formula; symmetry; method; net magnetic moment [μB per formula unit]
TiFe4Co4; I4/mmm, #139; DFT (r2SCAN); 17.00
TiTa5AuGe; Pmm2, #25; DFT (r2SCAN); 0.00
La2BN3; Pmmn, #59; DFT (r2SCAN); 0.00
PdGeSb; Pbca, #61; r²SCAN+rVV10; 0.00